Simulation summary

compound; symmetry; case; measured; method; remark; result
trigonal In1 Se1; P-3m1, #164; -; "In1 Se1 (phase not stated): band gap = 1.32 eV (0 K); In1 Se1 (rhombohedral, R3m): smallest direct gap = 1.35 eV"; DFT-HSE06; -; "calculated smallest direct band-gap energy Eg,dir 0.98 eV; calculated energy gap including spin-orbit interaction 0.95 eV"
monoclinic As1 Cd2 Sb3 Sn2; C2, #5; 119Sn Mössbauer resonance; -; r2SCAN+rVV10; -; "isomeric shift of Sn referred to CaSnO3 or SnO2 1.94 mm/s; ΔEQ(Sn) 0.15 mm/s; electric field gradient Vzz at Sn -1.62 ×10²¹ V/m²; tin electric field gradient (EFG) asymmetry parameter 0.82"
wolframite-type FeVO4; P2/c; (001) surface, 7.1 Å film; -; DFT-PBEsol; not the ground state; electron work function 5.93 eV
tetragonal Cu3 Ni4 Si1; I4/mmm, #139; -; -; DFT-r2SCAN; -; "electric field gradient Vzz at Ni -3.26 ×10²¹ V/m²; nickel electric field gradient (EFG) asymmetry parameter 0.04; magnitude of the Ni quadrupole coupling constant 12.8 MHz; maximum nickel nuclear quadrupole resonance (NQR) frequency 6.38 MHz; electric field gradient Vzz at Si -0.75 ×10²¹ V/m²; silicon electric field gradient (EFG) asymmetry parameter 0.00"
a-Al3NO3; -; substitutional F on the N site (FN), site average; -; DFT-r2SCAN; "the same calculation in HSE06 failed its lab check in oxides; a learned potential made the glass"; "double donor level (1+/2+) above Ev 3.09 eV; donor level (0/1+) above Ev 2.27 eV; acceptor level (1−/0) above Ev 3.88 eV; transition level (0/2+) above Ev 2.68 eV"
tetragonal Cu3 In3 Se8 Si1; P-4, #81; (102) face, outermost layer Se, subsurface Cu and CuSiSe and, on the other side, outermost layer Se, subsurface Cu and In2Se3; -; r2SCAN+rVV10; -; "mean specific surface energy 0.64 J/m²; average tensile surface stress (τ11 + τ22)/2 0.4 N/m"
orthorhombic Ag1 Ca2 Cu3 Sn4; C222, #21; substitutional Zr on the Ca site (ZrCa), 1/6 substitution; -; DFT-r2SCAN; -; N(E) within ~0.4 eV of EF 0.346 states/eV per atom
rhombohedral Ac2 I2 S1; R-3m, #166; -; -; r2SCAN+rVV10; -; "interband ε2 at 3 eV 0.97; interband ε2 at 5 eV 2.7"